Computed values

MgTiTa2N4 in P-3m1, (10-10) surface plane; r2SCAN; work function: 3.57 eV
potassium dimesoperiodate in P63/mmc, electrons in the conduction band; HSE06+SOC; Seebeck coefficient at 900 K (doping 1e+18 per cm³): -579 μV/K; Seebeck coefficient at 900 K (doping 1e+19 per cm³): -382 μV/K; Seebeck coefficient at 900 K (doping 1e+20 per cm³): -192 μV/K; Seebeck coefficient at 900 K (doping 1e+21 per cm³): -51 μV/K
SrV3O7 in Pnma, at T = 300 K; r2SCAN+U; frequency below which heat is carried (50%): 70 cm-1; frequency below which heat is carried (90%): 490 cm-1
SrPt2ZnAl in I-4m2; r2SCAN; resistivity times mean free path along worst axis: 15.6 ×10⁻¹⁶ Ω m²
AuRhO2 in R-3m, +5.4% shear deformation between [1-100] and [0001]; TASK; onset of strong absorption (10 per μm): 1.651 eV; reflectance at 589 nm: 39.22 %; refractive index at 589 nm: 3.665; extinction coefficient at 589 nm: 1.536; refractive index at 193 nm: 1.697; extinction coefficient at 193 nm: 1.185
LaInS3 in Pnma, native S interstitial, under the most favorable growth conditions for the defect; r2SCAN with HSE06 band edges; formation energy with Fermi level at valence band top (charge +2): 0.78 eV; formation energy with Fermi level at valence band top (charge +1): 1.55 eV; formation energy with Fermi level at valence band top (charge 0): 1.94 eV; formation energy with Fermi level at valence band top (charge -2): 6.29 eV
a-Ag11Te89; r2SCAN+rVV10 (remark: a learned potential made the glass); harmonic heat capacity (100 K): 0.173 J/(g K); harmonic heat capacity (150 K): 0.186 J/(g K); harmonic heat capacity (200 K): 0.192 J/(g K); harmonic heat capacity (250 K): 0.194 J/(g K); harmonic heat capacity (300 K): 0.196 J/(g K); harmonic heat capacity (400 K): 0.197 J/(g K)
Ba2AuAl6Si4 in R-3m; r2SCAN; wavelength (dip in reflectance): 720 nm; reflectance (dip in reflectance): 38 %
CaAl7 in Fm-3m; r2SCAN; field gradient Vzz (Ca): 0.00 ×10²¹ V/m²
Ge7Si25 in P1; HSE06+SOC; undoped Seebeck coefficient with scattering by density of states (600 K): 316 μV/K; undoped Seebeck coefficient with scattering by density of states (900 K): 179 μV/K
UI3Br in Cmcm; r2SCAN+rVV10; energy above hull: 23 meV/atom; cohesive energy: 3.54 eV/atom; density: 5.35 g/cm³; formation energy with spin-orbit coupling: -1.163 eV/atom [expt.: UI3Br (phase not stated): formation enthalpy -589.6 kJ/mol (single crystal, 298 K)]
Sr6Ir(CN2)2N3 in P21212; r2SCAN; hole mass (along a): 5.3 m_e; hole mass (along c): 43 m_e
GeTeSe in Pmm2; r2SCAN+rVV10; field gradient Vzz (Se): -43.1 ×10²¹ V/m²; field gradient's asymmetry (Se): 0.29
Rb2MnSn3O8 in R3m; HSE06; calculated least direct gap: 2.11 eV; density: 4.91 g/cm³; energy above competing phases: -5 meV/atom
cubic zinc sulfide, missing S atom next to Cl substituting for S; HSE06 (remark: the host may rearrange around Cl_S–v_S(-1)); binding energy (positive if they attract) (Fermi level at the conduction band's bottom): 1.15 eV
NaCeTi2O6 in R32; r2SCAN+U; mean electron mass: 0.97 electron masses
Sb2SO6 in C2/c, -0.75% biaxial strain in the (010) plane; PBE0-1/3; calculated band gap: 5.69 eV
monoclinic Ba2BiTaO6, F substituting for O, 8j, frac. coords. 0.03 0.27 0.31; r2SCAN with HSE06 band edges (remark: The perfect crystal gains by a distortion that a defect or a carrier set off in another calculation, so it is probably unstable at 0 K, and these numbers are for the undistorted form); zero phonon line (hole capture at charge 0): 2.83 eV; relaxation energy (hole capture at charge 0): 1.38 eV; mean phonon energy (hole capture at charge 0): 50 meV; lower bound on the Huang Rhys factor (hole capture at charge 0): 27.7; emission peak if radiative (hole capture at charge 0): 1.45 eV
CdZn3O4 in P-4m2, +1% uniaxial strain parallel to [001]; r2SCAN; lowest optical phonon at the zone centre (negative if imaginary): 63.58 cm⁻¹
HfIrAl in Cmcm; r2SCAN; wavelength (dip in reflectance): 420 nm; reflectance (dip in reflectance): 39 %
ScRh2PtB in P2/m, Zn substituting for Pt, 1 in 6; LDA; density of states within about 0.4 eV of the Fermi level: 0.255 states/eV per atom
BeHg3S4 in P-43m; r2SCAN; volume: 22.6 Å³ per atom
Au8Al in I4/mmm; PBEsol; calculated band gap: 0.00 eV
BiCd3GaO6 in R3m; r2SCAN; calculated band gap: 0.47 eV